Computed values

C2/m Ni$_3$Sn$_4$(100) contact to Pnna SnWO$_4$(100) by r2SCAN+rVV10 with HSE06 band edges (remark: this method failed a lab check: a barrier's change between two metals on one substrate) → n-SBH 0.174 eV, p-SBH 1.60 eV
Hf$_3$SiO$_8$ in #121, (001) slab, terminated by 2 O, with 2 Hf beneath, from the bulk band edges by r²SCAN → CBM depth below vacuum 2.95 eV
LaScAg in P4/nmm by r²SCAN → electric field gradient V$_{zz}$ at La 0.37 ×10²¹ V/m², asymmetry parameter of the electric field gradient at La 0.00, absolute value of eQV_zz/h at the lanthanum nucleus 1.86 MHz, position of the highest-frequency peak in the lanthanum NQR spectrum 0.398 MHz, electric field gradient V$_{zz}$ at Sc 1.26 ×10²¹ V/m², asymmetry parameter of the electric field gradient at Sc 0.00
CaSn2O5 in P-1, at 300 K by r²SCAN → phonon thermal conductivity 3.6 W/m·K, lattice thermal conductivity κ$_{pure}$ of isotopically pure material 3.6 W/m·K, κ$_L$ at 100 nm grain size 2.8 W/m·K, lattice thermal diffusivity α$_L$ 1.5 mm²/s, constant-volume heat capacity 2.44 MJ/(m³ K), anharmonic phonon line width in % of frequency (heat-capacity-weighted average) 2.9
GaCrO3 in R-3 by HSEsol → computed E$_g$^dir 5.08 eV, D$_{calc}$ 5.99 g/cm3, ΔE vs. competing phases 11 meV per atom
V$_2$Pd$_3$Pt$_3$ in #69 by r²SCAN → spin polarization near the Fermi level 65.71 %, G$_{VRH}$ 100.3 GPa, Young's modulus (Voigt–Reuss–Hill average) 260.5 GPa, highest spin moment of any atom 1.710 Bohr magnetons, Poisson's ratio (Hill) 0.298, longitudinal sound speed in the polycrystalline material 4.949 km s⁻¹
Co3NiAs12 in R-3 by r²SCAN → absolute value of eQV_zz/h at the nickel nucleus 7.50 MHz, position of the highest-frequency peak in the nickel NQR spectrum 3.75 MHz
Rb$_2$NiF$_5$ in #123 by r2SCAN+U → computed E$_g$^dir 1.92 eV
Ir4PtAl5 in P4/mmm, (105) surface, ending in Ir4PtAl5 over Ir4PtAl5 by r²SCAN → electron work function 5.05 eV
BaB$_2$S$_6$ in #64 by r²SCAN → electric field gradient V$_{zz}$ at Ba -6.53 ×10²¹ V/m², asymmetry parameter of the electric field gradient at Ba 0.42, absolute value of eQV_zz/h at the barium nucleus 37.3 MHz, position of the highest-frequency peak in the barium NQR spectrum 19.2 MHz, electric field gradient V$_{zz}$ at B 0.121 ×10²¹ V/m², asymmetry parameter of the electric field gradient at B 0.50
nickel orthoarsenate (Ni$_3$(AsO$_4$)$_2$) in #64 by r2SCAN+U → electric field gradient V$_{zz}$ at As 6.04 ×10²¹ V/m², asymmetry parameter of the electric field gradient at As 0.25, absolute value of eQV_zz/h at the arsenic nucleus 45.4 MHz, position of the highest-frequency peak in the arsenic NQR spectrum 22.9 MHz
K$_2$CeScS$_4$ in #10 by r2SCAN+rVV10 → conduction-band effective mass 0.82 mₑ
Na4CdP2 in R-3m by r²SCAN → net spin moment 0.00 μB per atom
BaCuScTe$_3$ in #63 by r2SCAN + SOC (remark: The undoped crystal's own electrons and holes change the coefficient by 10 μV/K or more up to 10¹⁹ per cm³ at 600 K and up to 10¹⁹ at 900 K, and the second set's often at heavier doping and lower temperature too. Those values hang on the gap, and on giving electrons and holes the same relaxation time. r2SCAN usually makes a gap too narrow. HSE06 gives these bands a gap of 0.60 eV) → Seebeck coefficient at zero doping and 300 K with 1/τ(E) ∝ DOS(E) 333 uV/K, Seebeck coefficient at zero doping and 600 K with 1/τ(E) ∝ DOS(E) 162 uV/K, Seebeck coefficient at zero doping and 900 K with 1/τ(E) ∝ DOS(E) 102 uV/K
BaAgCr$_2$O$_8$ in #2 by r2SCAN shifted to the HSE06 gap → long-wavelength limit of the optical refractive index n$_∞$ 2.26, ε$_∞$ 5.10, optical constant n at 589 nm 2.07, long-wavelength refractive-index anisotropy 0.262, birefringence Δn at 589 nm 0.974, E$_{onset}$ (direct absorption, α = 1/μm) 1.90 eV
wurtzite-stannite Cu$_2$MgSiS$_4$, substitutional Er on the Cu site, at the allowed chemical potentials that minimize its formation energy by r2SCAN with HSE06 band edges → formation energy with the Fermi level at midgap 4.00 eV
V$_2$MoRu in #225 by r²SCAN → real part of the relative permittivity at 633 nm 6.6, imaginary permittivity ε″ at 633 nm 37
Ba$_2$MgZn$_3$Ga$_4$ in #115 by r²SCAN → resistivity–mean free path product along the worst axis 20.5 ×10⁻¹⁶ Ω m²
ScPt$_9$In$_2$ in #123 by r²SCAN → minimum Pt–Pt interatomic distance 2.80 angstrom, nearest-neighbour Sc–Pt distance 2.80 angstrom, nearest-neighbour Pt–In distance 2.83 angstrom
Na$_5$SrCl$_7$ in #63 by r²SCAN → electron effective mass along a 0.42 mₑ, electron effective mass along [001] 0.54 mₑ, electron effective mass along [010] 0.55 mₑ
Li$_7$O$_2$Cl$_3$ in #139, P = 3 GPa by HSE06+BSE → ground-state direct-exciton binding energy 0.783 eV, photon energy of the first optically allowed exciton resonance 6.141 eV, index of refraction n at a wavelength of 589 nm accounting for electron-hole attraction 1.862
CuMg(SeO3)2 in C2/m, at 300 K by r²SCAN → median group velocity v$_g$ of the heat carriers in the direction of maximum thermal conductivity 2.6 km s⁻¹, median lifetime of phonons carrying heat along the best-conducting direction 11 ps
In3Te4 in R-3m by rVV10 → density of states N(E) averaged over approximately E$_F$ ± 0.2 eV 0.278 states/eV per atom
Ba$_3$AlO in #221, (100) slab, terminated by a half-occupied layer of Ba$_2$O, with BaAl beneath by r2SCAN+rVV10 → directionally averaged tensile surface stress 0.9 N/m
Ta$_2$RhAu in #99 by r²SCAN → Ta 5d partial density of states at the Fermi level per eV per Ta atom 0.56, Rh 4d partial density of states at the Fermi level per eV per Rh atom 0.40, Au 5d partial density of states at the Fermi level per eV per Au atom 0.070
Rb$_4$Au$_2$O in #139 by r2SCAN + SOC → SOC-corrected r2SCAN band gap 0.51 eV
Sc6Fe in Pnma by r²SCAN → electric field gradient V$_{zz}$ at Fe 0.98 ×10²¹ V/m², asymmetry parameter of the electric field gradient at Fe 0.81
Cd2BeO3 in Cmc21 by r²SCAN → nearest-neighbour Be–O distance 1.64 angstrom, nearest-neighbour Cd–O distance 2.18 angstrom
Li$_5$NBr$_2$ in #71 by r2SCAN shifted to the HSE06 gap → long-wavelength limit of the optical refractive index n$_∞$ 1.84, ε$_∞$ 3.39, optical constant n at 589 nm 1.91, long-wavelength refractive-index anisotropy 0.025, birefringence Δn at 589 nm 0.027, Abbe no. 17
YZnPS in #166, 2D sheet, 2L by r2SCAN+D3(BJ)-ATM → CBM depth below vacuum 5.07 eV
SrPdH$_2$ in #166 by vdW-DF-cx → C13 30.25 GPa, C33 52.64 GPa, C44 9.46 GPa, Poisson's ratio (Hill) 0.354, longitudinal sound speed in the polycrystalline material 3.474 km s⁻¹, isotropic aggregate V$_S$ 1.649 km s⁻¹
YCuZnP$_2$ in #156 by r²SCAN → maximum thickness-shear-mode (TSM) coupling coefficient k² 2.3 %, maximum e$_{31}$,f 0.55 C/m2, highest figure of merit for piezoelectric energy harvesting 1.4 GPa